Compound	Space group	System	Theory	Result
Al5Co6Mn	Cmmm	-	r2SCAN+DMFT at 600 K with a fixed double counting, paramagnetic	paramagnet's gap by DMFT 0.0 eV; largest instantaneous local moment along one axis by DMFT 3.54 μB; paramagnet's largest lasting local moment along one axis by DMFT 3.34 μB
V2LaBaO6	P4/mmm	j: 0.32, double counting: following, bands: r2scan, kelvin: 600	r2SCAN+DMFT at 600 K with J = 0.32 eV, paramagnetic	paramagnet's gap by DMFT 0.0 eV; paramagnet's largest lasting local moment along one axis by DMFT 0.72 μB; largest instantaneous local moment along one axis by DMFT 1.61 μB
Rh2Ru2Cr	R-3m	double counting: fixed, bands: pbesol, kelvin: 600	PBEsol+DMFT at 600 K with a fixed double counting, paramagnetic	paramagnet's gap by DMFT 0.0 eV; mass enhancement by DMFT 1.89; electronic heat capacity coefficient γ by DMFT, per formula unit 25.5 mJ/(mol K²); lasting local moment by DMFT 1.71 μB; instantaneous local moment by DMFT 2.73 μB
Al4Fe4Ge	P4/m	double counting: fixed, bands: pbesol, kelvin: 600	PBEsol+DMFT at 600 K with a fixed double counting, paramagnetic	paramagnet's gap by DMFT 0.0 eV; mass enhancement by DMFT 1.91; electronic heat capacity coefficient γ by DMFT, per formula unit 51.6 mJ/(mol K²); paramagnet's largest lasting local moment along one axis by DMFT 0.69 μB; largest instantaneous local moment along one axis by DMFT 1.81 μB
Mn6MgP4	P-6m2	-	r2SCAN+DMFT at 600 K with a fixed double counting, paramagnetic	paramagnet's gap by DMFT 0.0 eV; largest instantaneous local moment along one axis by DMFT 2.58 μB
Ti5Mg2C3	R-3m	-	r2SCAN+DMFT at 600 K with a fixed double counting, paramagnetic	paramagnet's gap by DMFT 0.0 eV; mass enhancement by DMFT 1.11; electronic heat capacity coefficient γ by DMFT, per formula unit 11.3 mJ/(mol K²); largest instantaneous local moment along one axis by DMFT 1.57 μB; paramagnet's largest lasting local moment along one axis by DMFT 0.11 μB
FeYC	Pnma	double counting: fixed, bands: pbesol, kelvin: 600	PBEsol+DMFT at 600 K with a fixed double counting, paramagnetic	paramagnet's gap by DMFT 0.0 eV; mass enhancement by DMFT 1.92; electronic heat capacity coefficient γ by DMFT, per formula unit 15.9 mJ/(mol K²); paramagnet's largest lasting local moment along one axis by DMFT 0.70 μB; largest instantaneous local moment along one axis by DMFT 1.82 μB
TiCoN2	P3m1	double counting: fixed, bands: pbesol, kelvin: 600	PBEsol+DMFT at 600 K with a fixed double counting, paramagnetic	paramagnet's gap by DMFT 0.0 eV; mass enhancement by DMFT 3.48; electronic heat capacity coefficient γ by DMFT, per formula unit 29.0 mJ/(mol K²); paramagnet's largest lasting local moment along one axis by DMFT 1.46 μB; largest instantaneous local moment along one axis by DMFT 2.00 μB
TiMnTe2	R-3m	double counting: fixed, bands: pbesol, kelvin: 600	PBEsol+DMFT at 600 K with a fixed double counting, paramagnetic	paramagnet's gap by DMFT 0.0 eV; paramagnet's largest lasting local moment along one axis by DMFT 4.12 μB; largest instantaneous local moment along one axis by DMFT 4.18 μB
CoCrSi2	P2_1	double counting: fixed, bands: r2scan, kelvin: 600	r2SCAN+DMFT at 600 K with a fixed double counting, paramagnetic	paramagnet's gap by DMFT 0.0 eV; mass enhancement by DMFT 1.34; paramagnet's largest lasting local moment along one axis by DMFT 0.34 μB; largest instantaneous local moment along one axis by DMFT 1.86 μB
Cr3Zn2N	P4132	double counting: fixed, bands: pbesol, kelvin: 600	PBEsol+DMFT at 600 K with a fixed double counting, paramagnetic	paramagnet's gap by DMFT 0.0 eV; mass enhancement by DMFT 1.92; electronic heat capacity coefficient γ by DMFT, per formula unit 24.5 mJ/(mol K²); paramagnet's largest lasting local moment along one axis by DMFT 0.90 μB; largest instantaneous local moment along one axis by DMFT 2.20 μB
Cr3GeC	Cmcm	double counting: fixed, bands: r2scan, kelvin: 600	r2SCAN+DMFT at 600 K with a fixed double counting, paramagnetic	paramagnet's gap by DMFT 0.0 eV; paramagnet's largest lasting local moment along one axis by DMFT 0.98 μB; largest instantaneous local moment along one axis by DMFT 2.21 μB
Co2BeSi	Fm-3m	double counting: fixed, bands: r2scan, kelvin: 600	r2SCAN+DMFT at 600 K with a fixed double counting, paramagnetic	paramagnet's gap by DMFT 0.0 eV; mass enhancement by DMFT 1.31; electronic heat capacity coefficient γ by DMFT, per formula unit 3.5 mJ/(mol K²); paramagnet's largest lasting local moment along one axis by DMFT 0.11 μB; largest instantaneous local moment along one axis by DMFT 1.26 μB
CoAc2N2	I4/mmm	j: 0.44, double counting: following, bands: r2scan, kelvin: 600	r2SCAN+DMFT at 600 K with J = 0.44 eV, paramagnetic	paramagnet's gap by DMFT 0.0 eV; paramagnet's largest lasting local moment along one axis by DMFT 0.79 μB; largest instantaneous local moment along one axis by DMFT 1.36 μB
ZrTi2	P6/mmm	-	PBEsol+DMFT at 600 K with a fixed double counting, paramagnetic	paramagnet's gap by DMFT 0.0 eV; mass enhancement by DMFT 1.20; electronic heat capacity coefficient γ by DMFT, per formula unit 9.4 mJ/(mol K²); largest instantaneous local moment along one axis by DMFT 1.68 μB; paramagnet's largest lasting local moment along one axis by DMFT 0.18 μB